Ba2Zn3Si4 [C2/m]; r²SCAN; L* (CIELAB colour) 75; color coordinate a* 1; b* coordinate in CIELAB colour space -2; chroma (C*ab) 2
ordered MgSe₀.₅S₀.₅ [P3m1, #156], antisite Se on the S sublattice; r2SCAN with HSE06 band edges (remark: Its formation energy is below zero at every Fermi level, so either the crystal takes up this defect in bulk, or a competing phase that would limit it isn't listed); N_unpaired (q = +1) 1; N_unpaired (q = 0) 0.00
La₂Se₃ [R3̄c, #167]; B3PW91; mean atomic volume 34 Å^3/atom
TaMn, (110) film, about 13 Å thick; HSE12; density of states N(E) averaged over approximately EF ± 0.2 eV 0.304 states/eV per atom
HfZr₁₄Ta [Amm2, #38]; r²SCAN; shortest Zr–Ta bond length 2.95 Å; shortest Zr–Zr bond length 3.05 Å; shortest Hf–Zr bond length 3.10 Å
Sc₂Rh₅SiB₂ [P4/mbm, #127], electron transport; HSE06+SOC; (PF/τ)_max (300 K) 2.2 ×10¹⁰ W/(m K² s); (PF/τ)_max (600 K) 7.9 ×10¹⁰ W/(m K² s); (PF/τ)_max (900 K) 16 ×10¹⁰ W/(m K² s)
gamma-MgAgSb; r2SCAN+rVV10; phonon free energy Fph(50 K) 23 meV per atom; phonon free energy Fph(100 K) 17 meV per atom; phonon free energy Fph(200 K) -8 meV per atom; phonon free energy Fph(298 K) -44 meV per atom; phonon free energy Fph(600 K) -200 meV per atom; phonon free energy Fph(1000 K) -466 meV per atom
TlAuSe [Imma, #74]; r2SCAN+rVV10; optical dielectric constant (real part, 633 nm) 16; imaginary dielectric function ε2(633 nm) 8.8
ScY₄N₅ [I4/m, #87]; r²SCAN (remark: without LO-TO splitting); highest Γ-point phonon frequency 513 cm-1
Rb₂CuCl₄ [Cmce, #64]; r²SCAN; enthalpy of formation -1.6 eV per atom
MgMnAu2 [Fm-3m], (110) surface, 4.5 Å film; GGA-PBEsol; net magnetic moment μ 1.0 μB per atom
w-BAs, holes; r2SCAN+SOC; (PF/τ)_max (300 K) 3.8 ×10¹⁰ W/(m K² s); (PF/τ)_max (600 K) 13 ×10¹⁰ W/(m K² s); (PF/τ)_max (900 K) 26 ×10¹⁰ W/(m K² s)
NaBa4Pu3O12 [C2/m]; r²SCAN; density-of-states mass of conduction electrons 15 mₑ; effective density of states in the conduction band at 300 K 1.4e+21 per cm³; ΔE to next CB (same spin) 0.00 eV; mh* 6.1 mₑ; hole density-of-states effective mass 6.4 mₑ; effective density of states at the valence band edge at 300 K 4.1e+20 per cm³
BaSe₃ [P4̄2₁m, #113], Se monovacancy, Wyck. 4e, frac. coords [0.19, 0.69, 0.48]; DD-RSH-CAM (remark: further charges may be stable); (+/0) level relative to the valence band maximum 0.40 eV; (+/0) level's depth below the conduction band minimum 1.75 eV
C14H14F3NO2 [P-1]; r2SCAN+rVV10 shifted to the HSE06 gap; direct optical absorption onset E_onset at 1 μm⁻¹ 5.29 eV; calculated absorption onset relative to the band gap 0.00 eV; direct optical absorption onset E_onset at 10 μm⁻¹ 5.55 eV; linear absorption coefficient (direct transitions, 589 nm) 0.00 per μm; ideal solar conversion efficiency of a 0.5 micron thick PV cell without phonon-assisted absorption 0.0 %
Sr₂CaSbO₆ [C2/m, #12]; r²SCAN; O-site μ_spin magnitude (incl. SOC) 0.16 Bohr magnetons; total ms (with SOC) 1.00 μB per formula unit